Calculated properties

Within PBE, NbV4C5 in I4/mmm, #139 is found to have a conventional cell volume (20 atoms) of 190.7 Å³ and a volume per atom of 9.535 Å³.
Within r2SCAN+U, RuPt3Mn2Li8O16 in P1, #1 is found to have a volume of the unit cell (Z = 1) of 298.5 Å³.